DFT results

Crystal  Symmetry  Functional  Result
tripotassium hydrogen diselenate  C2/c  r²SCAN  electron effective mass along b 0.58 m_e; effective electron mass at 8° to the c direction 0.60 m_e; effective electron mass at 8° to the a* axis 0.68 m_e
K3NaPd2F9  P-3m1  r²SCAN  m_e* in the ab plane 7.3 m_e; electron mass parallel to the c-axis 7.7 m_e
C10H6CdN12  I41/amd  r²SCAN+rVV10  m_e* in the ab plane 5.5 m_e; electron mass parallel to the c-axis 14 m_e
KLaP2S6  P21/c  r²SCAN  electron effective mass along b 8.2 m_e; effective electron mass at 17° to the c direction 9.2 m_e; effective electron mass at 17° to the a* axis 17 m_e